Computed values

BaCo2Al9 [P6/mmm] by r²SCAN → Fermi-level DOS projected onto Ba 5d orbitals (per eV per Ba atom) 0.16, Fermi-level DOS projected onto Co 3d orbitals (per eV per Co atom) 0.18, Fermi-level DOS projected onto Al 3p orbitals (per eV per Al atom) 0.094
Ni6CuGa5 [Cmmm, orthorhombic] by r²SCAN → density of electronic states at εF 0.46 per eV per atom
BaFe4InO7 (001) surface [P21, monoclinic], outermost layer O, subsurface Fe, O and Fe by r²SCAN+U → local magnetic moment of the topmost Fe atoms 3.14 Bohr magnetons
NiCd [Fd-3m, cubic] by r²SCAN → bare conduction-electron plasma energy Ep 4.63 eV, ħω of the lowest plasmon 9.90 eV, localized surface plasmon resonance quality factor −ε1/ε2 at 633 nm 0.63, solar absorptivity of the opaque material 32 %, T_vis of a 10 nm film 28 %, ⟨ε2^inter⟩ (800–2500 nm) 36
Cu2BeSnSe4 [I-4, tetragonal], Sn-site Al by r²SCAN with HSE06 band edges → (0/-) defect level above the top of the valence band 0.06 eV, (0/-) defect level below the bottom of the conduction band 1.14 eV
half-Heusler ScAuSn [F-43m], Ba on Au's site, in the growth that favours it most by r²SCAN with HSE06 band edges → defect formation energy with EF halfway between the VBM and CBM 6.41 eV
Fe2CuCo2NiCdGa [Pmm2, orthorhombic], SL with (m, n) = (3, 3) by SevenNet-l3i5 (machine-learned potential) → formation energy per atom 0.00 eV atom⁻¹
Cs6SrCl8 [R-3, rhombohedral] by r²SCAN + spin-orbit coupling → spin splitting ΔEVB 0.00 meV, valence-band spin-splitting coefficient α 0.00 eV Å, CB spin splitting 0.00 meV, coefficient α of the linear-in-k spin splitting in the conduction band 0.00 eV Å